* Ca<sub>2</sub>F<sub>8</sub>SrZn in P2/m, monoclinic: r2SCAN strongest infrared line 259 cm-1, strongest infrared line's intensity 693 km/mol, total infrared intensity 2994 km/mol, highest polar longitudinal frequency 460 cm-1
* Ca<sub>2</sub>MgSb<sub>2</sub> in P2<sub>1</sub>/c, monoclinic: r2SCAN+rVV10 computed least direct gap with spin-orbit coupling 0.98 eV
* B<sub>4</sub>BeNa in Cmcm, orthorhombic: rev-vdW-DF2 volume 9.5 Å³ per atom
* TlMn3(CO3)4 in R32: r2SCAN+U magnetisation 0.72 T, spin polarisation at Fermi level 96 %
* Al<sub>2</sub>NSc<sub>6</sub> in Fm-3m, cubic, compare: mixture: PBEsol against the same mixture relaxed again energy in PBEsol above the mixture of its competing phases 33 meV per atom
* Mg2Si2AsP3 in C2, holes: HSE06+SOC highest power factor over relaxation time (300 K) 25 ×10¹⁰ W/(m K² s), highest power factor over relaxation time (600 K) 51 ×10¹⁰ W/(m K² s), highest power factor over relaxation time (900 K) 63 ×10¹⁰ W/(m K² s)
* HoAl3(BO3)4 in R32, holes: r2SCAN+SOC (remark: The holes are so heavy that they may hop rather than move in bands, which the calculation assumes) highest power factor over relaxation time (300 K) 2.8 ×10¹⁰ W/(m K² s), highest power factor over relaxation time (600 K) 4.8 ×10¹⁰ W/(m K² s), highest power factor over relaxation time (900 K) 8.8 ×10¹⁰ W/(m K² s)
* BaHf<sub>2</sub>KPb<sub>2</sub>S<sub>12</sub>TaTi in P1, triclinic: Meep, on r2SCAN with the gap of HSE06 wire-grid extinction ratio at 248 nm 27.8 dB, wire-grid transmittance at 248 nm 44 %
* (0001)-oriented B<sub>9</sub>NZn surface in R-3m, rhombohedral, Zn termination above 3 B, from the bulk band edges: HSE06 surface electron affinity 3.92 eV
* rutile GeO2 in P42/mnm, +3.6% shear strain between [001] and [100]: MACE-MPA-0 (machine-learned potential) lowest optical phonon at the zone centre (negative if imaginary) 158.6 cm⁻¹
* rock-salt thorium monocarbide: r2SCAN permittivity at 633 nm (ε1) 0.13, permittivity at 633 nm (ε2) 12
* hexagonal cobalt monoxide: r2SCAN+U energy above hull 0.0 meV/atom, density 5.21 g/cm³ [observed: CoO (NaCl structure, Fm-3m): density = 6.438 g/cm³]
* AgCoSc<sub>2</sub> in P4/mmm, tetragonal: r2SCAN+SOC density of states within about 0.2 eV of the Fermi level 0.590 states/eV per atom, largest spin moment on one atom 1.371 μB, largest orbital moment on one atom, in size 0.045 μB
* SrMgF<sub>4</sub> (strontium magnesium fluoride) in Cmc2<sub>1</sub>, orthorhombic, Li-on-Mg substitution: r2SCAN with HSE06 band edges (remark: further charges may be stable) zero phonon line (electron capture at charge 0) 6.28 eV, relaxation energy (electron capture at charge 0) 3.03 eV, mean phonon energy (electron capture at charge 0) 55 meV, lower bound on the Huang Rhys factor (electron capture at charge 0) 55.0, classical barrier to nonradiative capture (electron capture at charge 0) 0.87 eV, emission peak if radiative (electron capture at charge 0) 3.25 eV
* Ta<sub>5</sub>W<sub>11</sub> in Pm, monoclinic: r2SCAN nearest neighbours (Ta–W) 2.74 Å, nearest neighbours (W–W) 2.74 Å
* SrNiH6 in R-3m, (11-20) surface, 4.7 Å film: PBEsol+DMFT largest lasting moment of a d shell in the paramagnet 0.034 μB, largest instantaneous moment of a d shell 0.988 μB